SnCu2SeTe2 (space group Cmc2_1, No. 36), cell parameters taken from Cu2GeSeTe2 by DFT-LDA → density of states within about 0.4 eV of the Fermi level 0.269 states/eV per atom
Ga4NAs3 (space group Amm2, No. 38), neutral Li in an interstitial position, supercell of 32 atoms by GGA-PBEsol → density of states within about 0.4 eV of the Fermi level 0.147 states/eV per atom